Computed values

Formula, Symmetry, Method, Result
scandium titanium nitride ScTi₂N₂, "Immm, orthorhombic", r2SCAN+rVV10, unit cell volume (10 atoms) 122.4 Å³
sodium magnesium telluride Na₂MgTe₂, "Ibam, orthorhombic", r2SCAN+rVV10, unit cell volume 611.6 Å³; number of formula units Z 4
Nb-Al compound Nb₃Al₅, "Pmmm, orthorhombic", MACE-MPA-0 (machine-learned potential), unit cell volume 131.2 Å³; number of atoms in the cell 8
Rb₂Cd₂OSe₂, "C2/m, monoclinic", MACE-MPA-0 (machine-learned potential), unit cell volume 394.7 Å³; number of formula units Z 2
Rb₃Ge₂Br₅Cl₂, "I4/mmm, tetragonal", r2SCAN+rVV10, unit cell volume (Z = 2) 801.1 Å³
indium phosphide InP, "P4₂/mnm, tetragonal", DFT-LDA, unit cell volume 210.2 Å³; number of atoms in the cell 8
Pd-Al-Cd compound Pd₆AlCd, "P4/mmm, tetragonal", PET-OMat-S (machine-learned potential), unit cell volume (Z = 1) 125.1 Å³; volume per atom 15.64 Å³
cobalt zirconium germanide Co₂ZrGe₂, "I4/mmm, tetragonal", DFT (PBEsol), unit cell volume 141.7 Å³; number of atoms in the cell 10